Within r²SCAN, Cu3PdZn4 in No. 229 is found to have a bulk modulus of 141 GPa, a shear modulus of 36 GPa and a Young's modulus of 99 GPa.

Within PET-MAD-S 1.6 (machine-learned potential), BGaPSb in No. 156 is found to have a bulk modulus of 88 GPa.

A two-dimensional crystal of Cl2InY (two layers, parallel, Cl over Cl) was studied in DFT-LDA, where its density of states within about 0.2 eV of the Fermi level equals 0.973 states/eV per atom and its binding energy of the two layers equals 0.116 J/m².

Within r²SCAN, Rb2CoH5 in Fmm2 is found to have a density of 2.60 g/cm³ and a cohesive energy of 2.28 eV/atom.

CsCl-type LaMg (+2% uniaxial strain along [001]) was studied in r²SCAN, where its resistivity at 300 K equals 61.7 μΩ cm.

Within r2SCAN+rVV10, ordered In0.75Ga0.25Br in No. 63 is found to have a density of 4.96 g/cm³, an energy above competing phases of 27 meV/atom and a cohesive energy of 2.81 eV/atom.

Within GGA-PBE, BNbTi in No. 156 is found to have a formation energy of -0.25 eV per atom.

SrAl2B2O7 in Cmcm was studied in r²SCAN, where its formation energy equals -3.07 eV per atom.

Ge3Th4 in No. 220 was studied in PBEsol, at 300 K with vibrations, where its volume at 300 K with vibrations by PBEsol equals 26.13 Å³ per atom.

CHfNNb in No. 156 was studied in PET-MAD-S 1.6 (machine-learned potential), where its formation energy equals -1.25 eV per atom.

KAgSe in P63/mmc was studied in r²SCAN, where its net magnetic moment equals 0.00 μB per atom.

Ho3InN in Pm-3m was studied in r²SCAN, where its formation energy equals -1.20 eV per atom.

Li2MnBr4 in I41/amd was studied in r2SCAN+U+rVV10, where its largest atomic moment equals 4.54 μB, its magnetisation equals 0.00 T and its lead of parallel spins over the best other order equals -7 meV per magnetic atom.

NaPO3 (sodium metaphosphate) in No. 155 was studied in HSE, where its calculated band gap equals 6.59 eV.

Sc2CuAu in P4/mmm was studied in r²SCAN, where its density equals 7.936 g/cm³, its mean distance to the nearest neighbour equals 2.877 Å, its mean distance from Au to its 8 nearest neighbours equals 2.877 Å and its mean distance from Cu to its 8 nearest neighbours equals 2.877 Å.

Within GGA-PBEsol, ordered K0.75Na1.25S in No. 215 is found to have a density of 1.855 g/cm³, a mean distance to the nearest neighbour of 2.932 Å, a lattice constant a of 6.859 Å, a mean distance from Na to its 4 nearest neighbours of 2.948 Å and a mean distance from K to its 4 nearest neighbours of 3.011 Å.